Simulation summary

r²SCAN+rVV10 predicts that Ca₄ZnSe₅ (R3m) has a total magnetic moment per atom of 0.0 μB/atom.
r²SCAN predicts that Ca₂NiZn₇ (P4̄m2) has a volumetric mass density of 5.55 g/cm^3.
r²SCAN predicts that TlCu₂NbS₄ (Ama2) has a ΔE_f of -0.8 eV per atom.
r²SCAN predicts that Ag3ZnGa (C2/m) has a silver 4d occupation number per atom of 9.8, a centroid of the occupied Ag 4d PDOS (E_F = 0) of -5.02 eV, a zinc 3d occupation number per atom of 10, a centroid of the occupied Zn 3d PDOS (E_F = 0) of -7.68 eV, a gallium 4s occupation number per atom of 1.3 and a centroid of the occupied Ga 4s PDOS (E_F = 0) of -6.50 eV.